DFT results

Calculations on rhombohedral Sc3B (space group R-3m, no. 166) with DFT (r2SCAN) yield a density of 3.16 g/cm^3, an E_hull (compound itself excluded from the hull) of 17 meV atom⁻¹, a cohesive energy of the solid of 4.89 eV/atom and a density of states at the Fermi level of 0.65 per eV per atom.